crystal	space group	theory	result
SrGe(PO4)2	C2/c	r2SCAN	bulk modulus B 86 GPa
barium aluminum phosphide (Ba3AlP3)	P2_1/c	HSE06	calculated VBM–CBM gap 1.9 eV
Ac2GeCl2	P-3m1	r²SCAN+rVV10	electron density-of-states effective mass 1.0 m_0; effective density of states in the conduction band at room temperature 2.5e+19 cm^-3; energy distance from the lowest conduction band to the next 2.05 eV; hole effective mass 1.8 m_0; hole DOS mass mdh 6.7 m_0; hole effective density of states (Nv) at room temperature 4.4e+20 cm^-3
silver palladium tin fluoride (AgPdSn2F11)	C2/m	r2SCAN	energy offset ΔE to the next same-spin valence band 0.00 eV